mBEEF predicts that RbAgBr2 (P4/nmm) has a hole mass (harmonic mean over directions) of 1.140 m_e.